{"compound": "Ag4Si", "space_group": "P-42_1c, tetragonal", "method": "DFT (r2SCAN)", "number of electrons in occupied 4d states per Ag atom": 9.8, "centre of gravity of the occupied Ag 4d states with respect to the Fermi energy [eV]": -5.10, "number of electrons in occupied 3p states per Si atom": 3.6, "centre of gravity of the occupied Si 3p states with respect to the Fermi energy [eV]": -3.45}
{"compound": "YAu3Si2", "space_group": "C2/m, monoclinic", "method": "DFT (r2SCAN)", "number of electrons in occupied 4d states per Y atom": 2.1, "centre of gravity of the occupied Y 4d states with respect to the Fermi energy [eV]": -3.03, "number of electrons in occupied 5d states per Au atom": 9.6, "centre of gravity of the occupied Au 5d states with respect to the Fermi energy [eV]": -5.32, "number of electrons in occupied 3p states per Si atom": 3.2, "centre of gravity of the occupied Si 3p states with respect to the Fermi energy [eV]": -3.92}
{"compound": "In5Ga7", "space_group": "P1, triclinic", "method": "DFT (r2SCAN)", "number of electrons in occupied 4p states per Ga atom": 2.0, "centre of gravity of the occupied Ga 4p states with respect to the Fermi energy [eV]": -3.71}
{"compound": "SrSc2In9", "space_group": "P4/mmm, tetragonal", "method": "DFT (r2SCAN)", "number of electrons in occupied 3d states per Sc atom": 2.0, "centre of gravity of the occupied Sc 3d states with respect to the Fermi energy [eV]": -1.67, "number of electrons in occupied 5s states per In atom": 1.2, "centre of gravity of the occupied In 5s states with respect to the Fermi energy [eV]": -5.32, "number of electrons in occupied 5p states per In atom": 2.1, "centre of gravity of the occupied In 5p states with respect to the Fermi energy [eV]": -3.08}
{"compound": "SrIrCu2", "space_group": "R-3m", "method": "DFT (r2SCAN)", "number of electrons in occupied 5d states per Ir atom": 8.5, "centre of gravity of the occupied Ir 5d states with respect to the Fermi energy [eV]": -2.23, "number of electrons in occupied 3d states per Cu atom": 9.7, "centre of gravity of the occupied Cu 3d states with respect to the Fermi energy [eV]": -3.16}
{"compound": "BaAgZnGa2", "space_group": "I-4m2", "method": "DFT (r2SCAN)", "number of electrons in occupied 5p states per Ba atom": 6.0, "centre of gravity of the occupied Ba 5p states with respect to the Fermi energy [eV]": -13.45, "number of electrons in occupied 4d states per Ag atom": 9.8, "centre of gravity of the occupied Ag 4d states with respect to the Fermi energy [eV]": -5.09, "number of electrons in occupied 3d states per Zn atom": 10, "centre of gravity of the occupied Zn 3d states with respect to the Fermi energy [eV]": -7.30}
{"compound": "Cs2B2S3O13", "space_group": "P2_1/c, monoclinic", "method": "DFT (r2SCAN)", "number of electrons in occupied 2p states per O atom": 4.9, "occupied O 2p band center relative to the valence band maximum [eV]": -2.81}
{"compound": "Ca6HfO8", "space_group": "Fm-3m", "method": "DFT (r2SCAN)", "number of electrons in occupied 5d states per Hf atom": 1.8, "occupied Hf 5d band center relative to the valence band maximum [eV]": -2.25, "number of electrons in occupied 2p states per O atom": 5.3, "occupied O 2p band center relative to the valence band maximum [eV]": -1.21}
{"compound": "Sc2Rh4Ir2C", "space_group": "I4/mmm", "method": "DFT (r2SCAN)", "number of electrons in occupied 2p states per C atom": 3.2, "centre of gravity of the occupied C 2p states with respect to the Fermi energy [eV]": -6.32}
{"compound": "Pt2PTe2", "space_group": "P6_3/mmc, hexagonal", "method": "r2SCAN+rVV10", "number of electrons in occupied 3p states per P atom": 3.5, "centre of gravity of the occupied P 3p states with respect to the Fermi energy [eV]": -4.46, "number of electrons in occupied 5d states per Pt atom": 8.8, "centre of gravity of the occupied Pt 5d states with respect to the Fermi energy [eV]": -4.25, "number of electrons in occupied 5s states per Te atom": 1.9, "centre of gravity of the occupied Te 5s states with respect to the Fermi energy [eV]": -12.13}
{"compound": "LiHI3", "space_group": "P-1, triclinic", "method": "r2SCAN+rVV10", "number of electrons in occupied 1s states per H atom": 0.7, "occupied H 1s band center relative to the valence band maximum [eV]": -4.88, "number of electrons in occupied 5p states per I atom": 5.3, "occupied I 5p band center relative to the valence band maximum [eV]": -1.53}
{"compound": "Hf3Zn", "space_group": "Pm-3m", "method": "DFT (r2SCAN)", "number of electrons in occupied 5d states per Hf atom": 3.3, "centre of gravity of the occupied Hf 5d states with respect to the Fermi energy [eV]": -1.55, "number of electrons in occupied 3d states per Zn atom": 9.9, "centre of gravity of the occupied Zn 3d states with respect to the Fermi energy [eV]": -6.87}